Computed values

Formula, Symmetry, Theory, Result
RbMnS2, Fddd, r2SCAN+rVV10, conventional cell volume (Z = 16) 1695 Å³
CdPbP₂, "P4̄m2, tetragonal", rSCAN, volume of the conventional unit cell (Z = 1) 108.1 Å³
BaGa₂Ge₂O₈, "P2₁/c, monoclinic", r2SCAN, unit cell volume (Z = 4) 820.6 Å³
Bi2O2S, P-3m1, r2SCAN, volume of the unit cell 92.57 Å³; number of atoms in the cell 5
Cs₂CaCd₂Te₄, "C2/m, monoclinic", r2SCAN, unit cell volume (Z = 2) 701.3 Å³
Mg₃SiS₄I₂, "C2, monoclinic", r2SCAN, volume of the unit cell (20 atoms) 544.4 Å³; volume per atom 27.22 Å³
Co₃Ge₂, "Cmcm, orthorhombic", r2SCAN, cell volume (20 atoms) 250.0 Å³
TiPtNiZn, "I4̄m2, tetragonal", r2SCAN, cell volume 108.1 Å³; number of formula units Z 2